- IrO₂(100) deposited on tetragonal HfO₂(100): r2SCAN+rVV10 d_min (film–substrate) 1.92 Å, interface dipole potential 1.88 eV
- Rb₂Cu₂TiS₄ in No. 132, Cu monovacancy (V_Cu), under the most favorable growth conditions for the defect: r2SCAN with HSE06 band edges ΔE_f(q = 0) with the Fermi energy at the VBM 1.29 eV, ΔE_f(q = -1) with the Fermi energy at the VBM 1.42 eV
- La3DyO6 in R-3: r2SCAN shifted to the HSE06 gap (remark: 4f levels left out) absorption threshold for vertical transitions at α = 1 μm⁻¹ 5.66 eV, computed excess of the optical onset over the energy gap 0.32 eV, absorption threshold for vertical transitions at α = 10 μm⁻¹ 6.17 eV, absorption coefficient at 589 nm from direct transitions 0.00 per μm, ideal PCE at 0.5 μm absorber thickness (direct transitions only) 0.0 %
- ScPdIn in No. 189: r2SCAN average Bader volume of Sc 11.8 Å³, average Bader volume of Pd 24.0 Å³, average Bader volume of In 22.3 Å³
- Li₃Rh₃Pd₂In₂ (11-20) surface in No. 166: r2SCAN surface formation energy 1.35 J/m²
- Cu₃CoF₈ in No. 1: r2SCAN+U d ln M/d ln V -0.04, bulk modulus B 27.3 GPa
- La₂C in No. 64: r2SCAN+rVV10 (remark: elastically unstable) D_calc 5.83 g/cm³
- Ba₂Sb₃ in No. 14: r2SCAN+rVV10 D_calc 5.68 g/cm³, formation energy ΔE_cp relative to the most competing phases -13 meV/atom, energy of cohesion 3.62 eV per atom
- CaLaAgF₆ in No. 143, electron transport: r2SCAN with spin–orbit coupling 900 K Seebeck coefficient when doped to 1e+18 carriers per cubic centimeter -598 μV K⁻¹, 900 K Seebeck coefficient when doped to 1e+19 carriers per cubic centimeter -400 μV K⁻¹, 900 K Seebeck coefficient when doped to 1e+20 carriers per cubic centimeter -210 μV K⁻¹, 900 K Seebeck coefficient when doped to 1e+21 carriers per cubic centimeter -66 μV K⁻¹
- FeNi4Zn3 in P4/mmm, +2% biaxial strain in the (001) plane: PBEsol net magnetization 0.43 μB per atom
- Mg7Zn in I4/mmm: r2SCAN unscreened Drude plasma frequency ħω_p 7.85 eV, smallest eigenvalue of the unscreened plasma frequency tensor 7.77 eV, energy of the lowest plasmon mode 11.08 eV, localized surface plasmon resonance quality factor −ε_1/ε_2 at 633 nm 3.4, solar absorptance of an opaque sample 10 %, luminous transmittance T_lum for a 10 nm thin film 23 %
- η-Ti₃Cu₃O, Cd substituting for Ti (Cd_Ti), site fraction 1/12: r2SCAN substitution energy E_sub 1.48 eV
- Y₂IrGa₃ in No. 8: OFR2 density of states within about 0.2 eV of the Fermi energy 0.553 states/eV per atom
- TbB3O6 in Ibam: r2SCAN (remark: 4f moments left out) net magnetization 0.00 μB per atom
- Mo₂B₃ in No. 63: r2SCAN ρλ product along the least favorable axis 17.3 ×10⁻¹⁶ Ω m²
- Fe₅AsTe₃ in No. 99: r2SCAN shear modulus μ 29 GPa, Young's modulus E 72 GPa
- CmNi₂ in No. 227: PBEsol lowest zone-centre optic mode frequency (negative when imaginary) 104.2 cm-1
- Mg₂HgSe₃ in No. 9, Al substituting for Mg (Al_Mg), lattice site 4a (0 0.08 0), growth environment most favourable for its incorporation: r2SCAN+rVV10 with HSE06 band edges ΔE_f(q = +1) with the Fermi energy at the VBM -1.34 eV, ΔE_f(q = 0) with the Fermi energy at the VBM 0.84 eV, ΔE_f(q = -1) with the Fermi energy at the VBM 3.44 eV
- RhPd5Au6 in Immm: r2SCAN heat of formation -0.03 eV per atom
- B₃NPAs (010) surface in No. 8, slab thickness = 4.4 Å: r2SCAN surface EA 5.05 eV
- Mo(110) on top of orthorhombic perovskite-type LaGaO₃(120): r2SCAN+rVV10 with HSE06 band edges (remark: the interface didn't stay intact) E_c − E_F at the interface 1.79 eV
- Bi₂MgPdO₆ in No. 14: r2SCAN average Bader charge of Bi 1.95 e, average Bader charge of Mg 1.76 e, average Bader charge of Pd 1.47 e, average Bader charge of O -1.19 e
- Ni₃In in No. 139: r2SCAN average Bader charge of Ni -0.16 e, average Bader charge of In 0.49 e
- BaIn₃Ga in No. 107: r2SCAN elastic constant C11 65.6 GPa, elastic constant C12 32.6 GPa, elastic constant C13 27.4 GPa, elastic constant C33 81.3 GPa, elastic constant C44 26.9 GPa, elastic constant C66 25.7 GPa
- C₁₃H₁₃N₃O₃ in No. 2: r2SCAN+rVV10 shifted to the HSE06 gap computed excess of the optical onset over the energy gap 0.01 eV, absorption threshold for vertical transitions at α = 10 μm⁻¹ 2.24 eV, ideal PCE at 0.5 μm absorber thickness (direct transitions only) 22.1 %
- TbAuGe in P63mc: HSE06 (remark: 4f levels left out) computed energy band gap 0.00 eV
- molybdomenite (PbSeO₃): r2SCAN+rVV10 first-neighbor distance r(Se–O) 1.69 Å, first-neighbor distance r(Pb–O) 2.50 Å
- Al2Te5 in C2/m, N on Te's site, site 4i at 0.18 0 0.61: r2SCAN+rVV10 with HSE06 band edges (0/−) CTL above the VBM 0.02 eV, (0/−) CTL below the CBM 1.41 eV
- SnP₁₅ in No. 2: r2SCAN+rVV10 Sn 5s orbital occupancy per atom 1.8, occupied Sn 5s band center relative to the Fermi level -6.47 eV, Sn 5p orbital occupancy per atom 2.0, occupied Sn 5p band center relative to the Fermi level -4.19 eV, P 3p orbital occupancy per atom 3.3, occupied P 3p band center relative to the Fermi level -5.25 eV
- ZrRh₆Si₄ in No. 187: r2SCAN volume 14.1 Å³/atom
- NbRhSn in F-43m: r2SCAN frequency of the highest phonon mode 263 cm-1, highest long-wavelength LO phonon frequency ω_LO 263 cm-1, phonon band center 174 cm-1, Debye temp. (from avg. phonon frequency) 333 K, largest frequency gap in the phonon band structure 0 cm-1, zero-point energy (ZPE) 32.3 meV/atom
- Ba₁₀HgPtV₆O₂₄ in No. 156: r2SCAN+U heat of formation -2.84 eV per atom